DFT results

According to r²SCAN, orthorhombic Ba₃WO₅Br₂ (No. 63) has a per-atom electron population of the occupied Ba(5p) states of 5.9, a Ba 5p-band center vs. VBM (occupied states) of -10.64 eV, a per-atom electron population of the occupied W(5d) states of 3.1, a W 5d-band center vs. VBM (occupied states) of -3.72 eV, a per-atom electron population of the occupied O(2p) states of 5.1 and an O 2p-band center vs. VBM (occupied states) of -1.92 eV.
According to r²SCAN+rVV10, triclinic C₁₆H₂₈N₂O₁₀PtS₄ (No. 2) has a per-atom electron population of the occupied N(2p) states of 3.3, a N 2p-band center vs. VBM (occupied states) of -7.67 eV, a per-atom electron population of the occupied H(1s) states of 0.6, a H 1s-band center vs. VBM (occupied states) of -6.16 eV, a per-atom electron population of the occupied Pt(5d) states of 8.7 and a Pt 5d-band center vs. VBM (occupied states) of -2.13 eV.
At the r²SCAN+U level, monoclinic Ca₂YMoO₆ (No. 14) shows a per-atom electron population of the occupied Y(4d) states of 1.3, an Y 4d-band center vs. VBM (occupied states) of -4.18 eV, a per-atom electron population of the occupied Mo(4d) states of 3.5, a Mo 4d-band center vs. VBM (occupied states) of -5.08 eV, a per-atom electron population of the occupied O(2p) states of 5.1 and an O 2p-band center vs. VBM (occupied states) of -3.62 eV.
According to r²SCAN, tetragonal V₃MoCr₂ (No. 123) has a per-atom electron population of the occupied V(3d) states of 3.9, a normalized first moment of the occupied V 3d projected density of states about EF of -1.58 eV, a per-atom electron population of the occupied Mo(4d) states of 5.4, a normalized first moment of the occupied Mo 4d projected density of states about EF of -2.23 eV, a per-atom electron population of the occupied Cr(3d) states of 5.2 and a normalized first moment of the occupied Cr 3d projected density of states about EF of -1.61 eV.
According to r²SCAN, orthorhombic Ti₅MnCo₆ (No. 65) has a per-atom electron population of the occupied Ti(3d) states of 2.9, a normalized first moment of the occupied Ti 3d projected density of states about EF of -2.40 eV, a per-atom electron population of the occupied Mn(3d) states of 5.6, a normalized first moment of the occupied Mn 3d projected density of states about EF of -2.76 eV, a per-atom electron population of the occupied Co(3d) states of 7.8 and a normalized first moment of the occupied Co 3d projected density of states about EF of -2.55 eV.
At the r²SCAN level, monoclinic silicon(IV) oxide (SiO₂) (No. 13) shows a per-atom electron population of the occupied Si(3p) states of 0.9, a Si 3p-band center vs. VBM (occupied states) of -4.57 eV, a per-atom electron population of the occupied O(2p) states of 5.2 and an O 2p-band center vs. VBM (occupied states) of -2.70 eV.
At the r²SCAN level, hexagonal Zr₄AuGaN₂ (No. 187) shows a per-atom electron population of the occupied Ga(4p) states of 2.2, a normalized first moment of the occupied Ga 4p projected density of states about EF of -2.25 eV, a per-atom electron population of the occupied N(2p) states of 4.1 and a normalized first moment of the occupied N 2p projected density of states about EF of -5.21 eV.
According to r²SCAN, orthorhombic SmPtGe₂ (No. 71) has a per-atom electron population of the occupied Sm(5d) states of 2.2, a normalized first moment of the occupied Sm 5d projected density of states about EF of -2.97 eV, a per-atom electron population of the occupied Pt(5d) states of 8.9, a normalized first moment of the occupied Pt 5d projected density of states about EF of -4.28 eV, a per-atom electron population of the occupied Ge(4s) states of 1.4 and a normalized first moment of the occupied Ge 4s projected density of states about EF of -9.11 eV.
According to r²SCAN, Mn3As2 (Cmc21) has a per-atom electron population of the occupied Mn(3d) states of 5.5, a normalized first moment of the occupied Mn 3d projected density of states about EF of -3.56 eV, a per-atom electron population of the occupied As(4s) states of 1.7, a normalized first moment of the occupied As 4s projected density of states about EF of -11.81 eV, a per-atom electron population of the occupied As(4p) states of 4.3 and a normalized first moment of the occupied As 4p projected density of states about EF of -3.84 eV.
At the r²SCAN+rVV10 level, orthorhombic C₁₀H₁₃Br₂N (No. 43) shows a per-atom electron population of the occupied C(2p) states of 2.9, a C 2p-band center vs. VBM (occupied states) of -5.68 eV, a per-atom electron population of the occupied H(1s) states of 0.7, a H 1s-band center vs. VBM (occupied states) of -6.41 eV, a per-atom electron population of the occupied N(2p) states of 3.5 and a N 2p-band center vs. VBM (occupied states) of -5.42 eV.
At the r²SCAN+U+rVV10 level, CsCuFe2I8 (C2/m) shows a per-atom electron population of the occupied I(5p) states of 5.4 and an I 5p-band center vs. VBM (occupied states) of -2.13 eV.
According to r²SCAN, tetragonal La₂CoPt₃As₄ (No. 115) has a per-atom electron population of the occupied Pt(5d) states of 8.8, a normalized first moment of the occupied Pt 5d projected density of states about EF of -4.13 eV, a per-atom electron population of the occupied As(4s) states of 1.6, a normalized first moment of the occupied As 4s projected density of states about EF of -11.84 eV, a per-atom electron population of the occupied As(4p) states of 3.5 and a normalized first moment of the occupied As 4p projected density of states about EF of -4.44 eV.